Calculated properties

According to r2SCAN+U, Ba2BiCoO5 in P-1 has a largest local moment of 2.71 Bohr magnetons, a J_s of 0.00 T and an E(lowest non-FM order) − E(FM) of -7 meV per magnetic atom.
According to HSE06+SOC, conduction-band electrons in BaSrBiSbO₆ in R3 has a maximum power factor per unit relaxation time (PF/τ) at 300 K of 10 ×10¹⁰ W/(m K² s), a maximum power factor per unit relaxation time (PF/τ) at 600 K of 31 ×10¹⁰ W/(m K² s) and a maximum power factor per unit relaxation time (PF/τ) at 900 K of 52 ×10¹⁰ W/(m K² s).
At the MACE-MPA-0 (machine-learned potential) level, HgMn₃S₂Te₂ in R3m shows a compression modulus of 35 GPa.
According to r2SCAN meta-GGA, NbMoMn₄ intermetallic in F4̄3m has a largest on-site spin moment (sphere-integrated) of 2.99 Bohr magnetons and an energy of the lowest competing magnetic order relative to the lowest altermagnetic order of -19 meV per magnetic atom.
According to r2SCAN meta-GGA, MgCdSi2P4 in I-4 has a 16 component of the elastic stiffness tensor in Voigt notation of -0.8 GPa.
At the BEEF-vdW level, Y₂C electride in R3̄m (+1.6% biaxial strain in the (0001) plane) shows a lowest Γ-point phonon frequency excluding acoustic modes (imaginary reported as negative) of 123.8 cm⁻¹.
At the r2SCAN+rVV10 level, Al₂SnOBr₆ in P2₁/c shows an EFG V_zz (Sn) of -10.1 ×10²¹ V/m², a quadrupole asymmetry parameter for tin of 0.55, an EFG V_zz (O) of -4.72 ×10²¹ V/m², a quadrupole asymmetry parameter for oxygen of 0.01, a size of the O NMR quadrupolar coupling C_Q of 2.92 MHz and a highest zero-field quadrupole resonance frequency of the O nuclei of 0.876 MHz.
According to MACE-MPA-0 (machine-learned potential), Ba3Sc2O7 in I4/mmm (remark: without LO-TO splitting) has a highest Γ-point phonon frequency of 434 cm⁻¹.
According to r2SCAN meta-GGA, calcium lutetium gallium oxide (CaLuGaO₄) in Pnma has a formation energy from the elements of -3.08 eV per atom.
According to r2SCAN+rVV10, Im3̄m Mo(110) on a P6₃/mmc CaIn₂P₂(0001) substrate (remark: this method failed a lab check: work of separation) has a W_sep of 2.52 J m⁻².
According to r2SCAN+rVV10, amorphous Te-Ge-Se-Ga (19 at.% Ge, 12 at.% Se and 11 at.% Ga, balance Te) (remark: a learned potential made the glass) has a harmonic phonon specific heat at 100 K of 0.183 J/g·K, a harmonic phonon specific heat at 150 K of 0.208 J/g·K, a harmonic phonon specific heat at 200 K of 0.220 J/g·K, a harmonic phonon specific heat at 250 K of 0.226 J/g·K, a harmonic phonon specific heat at 300 K of 0.229 J/g·K and a harmonic phonon specific heat at 400 K of 0.233 J/g·K.
At the r2SCAN meta-GGA level, rubidium iridium oxide (Rb₄IrO₆) in R3̄c shows a mean net atomic charge of Rb from Bader analysis of 0.86 e, a mean net atomic charge of Ir from Bader analysis of 2.50 e and a mean net atomic charge of O from Bader analysis of -0.99 e.
At the HSE06 hybrid DFT level, the Cd vacancy in Cd₅TeS₄ in I4̄m2 (site 4e at 0 0 0.19) shows an ε(2+/0) − E_v of 0.09 eV, an E_c − ε(2+/0) of 1.29 eV, an ε(0/-) − E_v of 0.74 eV, an E_c − ε(0/-) of 0.64 eV, an ε(-/2-) − E_v of 1.09 eV and an E_c − ε(-/2-) of 0.30 eV.
According to HSE06 hybrid DFT, Sr3Mn2WO9 in P-3m1 has a computed bandgap E_g for a single spin orientation of 3.71 eV.
At the r2SCAN meta-GGA level, Fe5Co3 in Cmmm shows a bare intraband plasma frequency ħω_p of 6.12 eV, a lowest plasmon energy of 6.96 eV, a localized surface plasmon resonance quality factor −ε_1/ε_2 at 633 nm of 0.04, a percentage of solar radiation absorbed by an opaque slab of 38 %, a luminous transmittance of a 10 nm thick film of 24 % and a width of the hyperbolic frequency range of 0.00 eV.
At the r2SCAN+rVV10 level, Pm3̄m CoAl(100) on a Fm3̄m TaN(100) substrate shows a W_sep of 4.44 J m⁻², a minimum distance across the interface d_min of 2.13 Å and a contact potential difference V_CPD of 1.38 eV.
According to r2SCAN meta-GGA, rubidium zirconium oxide (Rb₂Zr₆O₁₃) in C2/m has a m_e* at 7° from the (100) plane normal of 1.8 mₑ, an electron effective mass along b of 3.6 mₑ and an electron effective mass along a direction 7° from [001] of 6.6 mₑ.
At the r2SCAN meta-GGA level, yttrium tungsten nitride (YWN₃) in Pbca (no spin) shows a cell volume per atom of 15.3 Å^3/atom.
According to r2SCAN with HSE06 band edges, a P-for-Si substitution in Ca₂SiB₂O₇ in P4̄2₁m (in the growth that favours it most) has a defect formation energy E^f for a mid-gap Fermi level of 1.10 eV.
According to SevenNet-0 (machine-learned potential), vanadium nickel silicide (V₂NiSi₂) in Immm (on the lattice of Nb2NiSi2) has a lowest Γ-point phonon frequency excluding acoustic modes (imaginary reported as negative) of 65.07 cm⁻¹.
According to r2SCAN meta-GGA, Ta2Ir3B5 in Imm2 has an intraband plasma frequency of 4.10 eV, a root-mean-square Fermi velocity of 5.31 ×10⁵ m/s, a bulk resistivity × electron mean free path of 16.5 ×10⁻¹⁶ Ω m², a minimum unscreened plasma frequency of 2.50 eV, a maximum Drude plasma frequency of 5.30 eV and a ρ_0λ along the best axis of 9.84 ×10⁻¹⁶ Ω m².
According to r2SCAN+U, barium copper fluoride (Ba₆Cu₁₁F₃₄) in P1̄ has a formation energy from the elements of -2.73 eV per atom.
At the r2SCAN+rVV10 level, I4̄2m V₃S(100) on a Pnma GeS(100) substrate shows a minimum distance across the interface d_min of 2.32 Å and an interface dipole potential step ΔV of -0.15 eV.
At the r2SCAN meta-GGA level, Sr₂Cu₂Zn intermetallic in Immm shows a cell volume per atom of 24.8 Å^3/atom.
According to strained cells' stresses (r2SCAN+rVV10), tetradymite-type Bi₂Te₂Se has a longitudinal elastic constant c_l (input to AMSET) of 54 GPa.
According to mBEEF, CrB-type YCo in Cmcm has a cell volume per atom of 20.1 Å^3/atom.
At the HSE06+SOC level, niobium rhodium germanide (NbRhGe) in F4̄3m shows an undoped Seebeck coefficient at 900 K of -299 μV/K.
According to HSE06+D3, indium aluminum sulfide (InAl₃S₄) in P6₃mc (+2% biaxial strain in the (0001) plane) has a computed electronic band gap of 2.11 eV.
At the HSE06 hybrid DFT level, iron silicide (Fe₃Si) in Fm3̄m (-3.6% uniaxial strain along [110]) shows a lowest Γ-point phonon frequency excluding acoustic modes (imaginary reported as negative) of 199.6 cm⁻¹.
According to r2SCAN meta-GGA, BaAgSeF in P4/nmm has a cell volume per atom of 22.5 Å^3/atom.
According to r2SCAN+rVV10, Im3̄m Nb(100) on an I4/mmm TiGa₃(112) substrate has a W_sep of 3.40 J m⁻², a minimum distance across the interface d_min of 2.56 Å and a contact potential difference V_CPD of -0.50 eV.
According to r2SCAN meta-GGA, francium rubidium europium fluoride (Fr₂RbEuF₆) in Fm3̄m has a formation energy relative to the convex hull of 0.0 meV atom⁻¹, a crystal density of 5.62 g/cc and a formation energy per atom including spin-orbit coupling of -3.337 eV per atom.